First-principles data

Formula  Symmetry  Case  Method  Result
Ga<sub>2</sub>Mg<sub>3</sub>Se<sub>6</sub>  R3  holes  r2SCAN + spin-orbit coupling  thermoelectric power at 600 K and a carrier density of 1e+18 cm⁻³ 690 μV/K; thermoelectric power at 600 K and a carrier density of 1e+19 cm⁻³ 492 μV/K; thermoelectric power at 600 K and a carrier density of 1e+20 cm⁻³ 295 μV/K; thermoelectric power at 600 K and a carrier density of 1e+21 cm⁻³ 106 μV/K
ScPd6Ga2  C2/m  -  HISS  calculated energy gap 0.0 eV
CaZnP  C2/m  -  BLYP+D3(BJ)  cell volume per atom 20 Å³ per atom
Na4DyPu3S8  R-3m  -  DFT-r2SCAN  basal-plane hole effective mass 33 m_0